Calculated properties

Ba₄TeSe₃ [Pmmm, orthorhombic] | r2SCAN+rVV10 and r2SCAN | Fröhlich α (holes) 2.49 | polaron binding energy for holes 51 meV | polaron-renormalised hole mass 1.0 m_0 | average energy of the polar longitudinal-optic modes 20 meV
ZnGeAsP [I2₁2₁2₁, orthorhombic] | DFT-r2SCAN | Fröhlich α (holes) 0.115 | polaron binding energy for holes 4.5 meV | average energy of the polar longitudinal-optic modes 39 meV
C₅H₉N₂O₈Tb [C222₁, orthorhombic] | r2SCAN+rVV10 and r2SCAN | Fröhlich α (holes) 10.5 | average energy of the polar longitudinal-optic modes 44 meV
2H-BaNiO₃ [P6₃/mmc, hexagonal] | r2SCAN+U | Fröhlich α (holes) 7.01 | average energy of the polar longitudinal-optic modes 26 meV